| compound | space group | case | functional | net magnetic moment μ [Bohr magnetons per atom] | experiment |
|---|---|---|---|---|---|
| RuCu₄Zn₅ | Pmmm | - | r²SCAN | 0.0 | - |
| CsVCl₁₄ | C2 | - | r2SCAN+rVV10 | 0.0 | - |
| Sr₁₂MgGa₆ | Im3̄ | - | r²SCAN | 0.0 | - |
| BaNiSe2O8 | R-3 | - | BLYP | 0.2 | - |
| Sc₅Pt₃ | P4/ncc | - | r²SCAN | 0.0 | - |
| Sc₂Al | P6₃/mmc | - | LDA | 0.0 | - |
| CuTi(PO₄)₂ | P1 | - | r²SCAN | 0.1 | - |
| CaV₂O₄ | Fd3̄m | - | MS1 | 0.6 | - |
| Tl₄Cu₃F₁₀ | I4/mmm | - | r2SCAN+U | 0.0 | - |
| BaLaMn2S5 | P4/mmm | +1.5% biaxial strain in the (001) plane | r²SCAN | 1.0 | - |
| NbCoP | Pnma | - | r²SCAN | 0.3 | - |
| Co₃Ni₂ | P4/mmm | - | HSE03 | 1.4 | Co0.6Ni0.4 (alloy, Fm-3m): saturation moment per atom = 1.33 μB |
| Rb₃Ag₂NpBr₉ | P3̄m1 | - | r2SCAN+U | 0.0 | - |
| SrNiIrSi₂ | I4̄m2 | - | r²SCAN | 0.0 | - |
| UPu₄S₁₀ | I4/m | - | r²SCAN | 1.2 | - |
| ZrMn₄In | F4̄3m | noncoplanar tetrahedral spin state | r²SCAN | 0.0 | - |